When hafnium metal in Fm$\bar{3}$m, #225 is calculated with PET-OMAD-S (machine-learned potential), the unit cell volume (4 atoms) is 86.55 Å³.